Simulation summary

formula; symmetry; method; remark; result
HgNiO3; R-3; r2SCAN+U; -; total magnetic moment per formula unit 0.00 μB
LaF2; I4/mmm; r²SCAN; -; total spin moment per formula unit 0.00 μB
HgPb5Sn2; P4/mmm; r²SCAN; -; net magnetic moment 0.00 μB/formula unit
WO(SeO3)2; P1; r2SCAN+rVV10; -; total magnetic moment 0.00 μB/formula unit
Sr9Ru16O48(O2)2; P-1; r²SCAN; -; magnetic moment 0.00 μB/formula unit
TaNbO4Br2; Amm2; HSE06+D3; -; net moment 0.00 μB/formula unit
Zr2Nb2MoAl; Amm2; r²SCAN; -; total spin moment 0.00 μB/formula unit
Ba3SrIr2O9; P-3m1; v2-sregTM; -; total spin moment per formula unit 4.00 μB
VCrGeC; P6_3mc; r²SCAN; -; total magnetic moment 0.00 μB/formula unit
Ce2Co2AlAs; P4mm; r²SCAN; another spin order may be lower; magnetic moment 2.43 μB per formula unit
LuPt2Ni; P4/mmm; mTASK; another spin order may be lower; magnetic moment per formula unit 0.52 μB
Y10Mn13C18; I-43m; r²SCAN; -; magnetic moment 5.03 μB per formula unit